DFT results

According to OFR2, InGa$_{2}$AlAs$_{4}$ (space group I$\bar{4}$2m) has a cell volume of 381.3 Å³ and a number of formula units Z of 2.